Calculated properties

crystal  symmetry  functional  result
Zn₁₂Mg  No. 148  r2SCAN meta-GGA  cell volume (hexagonal axes) 574.1 Å³; number of atoms in the cell 39; volume per atom 14.72 Å³
InB₃N₄  No. 12  rev-vdW-DF2  cell volume (32 atoms) 335.4 Å³
ZnHgBeS₃  No. 44  r2SCAN+SOC  cell volume 234.0 Å³; number of formula units Z 2; volume per atom 19.50 Å³
Rb2LiMnH6  P-3m1  MS-B86bl  cell volume (Z = 1) 160.4 Å³